Crystal & Space group & Functional & net magnetization [Bohr magnetons per atom] \\
\hline
InAsS$_3$ & Cmc2$_1$ & rev-vdW-DF2 & 0.00 \\
ullmannite-type IrSbSe & P213 & SCAN & 0.00 \\
RbAm(CO3)2 & C2/c & DFT (r2SCAN) & 0.60 \\
NaAg2Mg2Ga3S8 & P2 & DFT (r2SCAN) & 0.00 \\